Calculated properties

Task: estimate the SevenNet-0 (machine-learned potential) result for TaNbC2 (P-6m2).
Answer: cell volume V 53.11 Å³ and number of formula units Z 1

Task: estimate the r²SCAN+rVV10 result for PdHg2 (I4/mmm).
Answer: cell volume V (6 atoms) 114.2 Å³ and volume per atom 19.03 Å³